Calculated properties

- Sr3Zr4Ge(AsO4)8 [Cm]: r2SCANh unit cell volume 1476 Å³, number of formula units Z 2, volume per atom 15.38 Å³
- Mg6NbPb3Ti2 [C2/m]: PBEsol unit cell volume (Z = 2) 483.5 Å³, volume per atom 20.15 Å³
- OSn2Ti6 [I4/mmm]: r2SCAN unit cell volume 291.6 Å³, number of formula units Z 2
- SbTiV2 [P42/mmc]: PBEsol unit cell volume 122.0 Å³, number of atoms in the cell 8, volume per atom 15.26 Å³
- BiO7Ti8 [Cmmm]: r2SCAN unit cell volume (32 atoms) 397.1 Å³
- GeP4PbZn2 [I-4]: PBEsol unit cell volume (16 atoms) 344.5 Å³, volume per atom 21.53 Å³
- BaKSb [F-43m]: PBEsol unit cell volume (Z = 4) 539.1 Å³
- SrPH [R3m]: HSE06 unit cell volume (hexagonal axes) 187.9 Å³, number of formula units Z 3
- Hg9Li [Pmmm]: HSE06 unit cell volume 246.8 Å³, number of formula units Z 1
- GaAl3 [Cmmm]: r2SCAN unit cell volume 129.1 Å³, number of formula units Z 2
- F8HfNa2Pb [I-4]: r2SCAN unit cell volume 341.5 Å³, number of atoms in the cell 24
- Ga3InP4 [P-4m2]: PBEsol unit cell volume 170.7 Å³, number of atoms in the cell 8, volume per atom 21.34 Å³
- WPd3Cu2 [P4/mmm]: PBEsol unit cell volume (6 atoms) 81.71 Å³, volume per atom 13.62 Å³
- Ti4N2PAs [P-6m2]: MACE-MPA-0 (machine-learned potential) unit cell volume (8 atoms) 100.2 Å³
- AuCa2Co3 [R-3m]: MACE-MPA-0 (machine-learned potential) unit cell volume (hexagonal axes) 306.8 Å³, number of atoms in the cell 18
- Y3Co4As4 [Immm]: HSE06 unit cell volume 362.0 Å³, number of atoms in the cell 22
- Ca2N2Sr [P-3m1]: PBEsol unit cell volume 90.35 Å³, number of atoms in the cell 5
- Bi2Ga2Hf3Ni4Zr [C2]: r2SCAN unit cell volume 439.1 Å³, number of atoms in the cell 24
- Cl4Cu3Li [I-42m]: GFN1-xTB (tight binding) unit cell volume (Z = 2) 322.5 Å³
- Li3O7W2 [Cmc21]: r2SCAN+rVV10 unit cell volume 487.7 Å³, number of formula units Z 4, volume per atom 10.16 Å³
- K2Te6Zn5 [P-4m2]: r2SCAN+rVV10 unit cell volume (Z = 1) 384.5 Å³
- Rb [Im-3m]: r2SCAN+D3 unit cell volume (2 atoms) 184.2 Å³, volume per atom 92.08 Å³
- Ca4Ni3Zn [Pmm2]: r2SCAN unit cell volume (Z = 1) 182.9 Å³
- Ca2KP2Rb [P4mm]: r2SCAN unit cell volume 193.4 Å³, number of atoms in the cell 6, volume per atom 32.23 Å³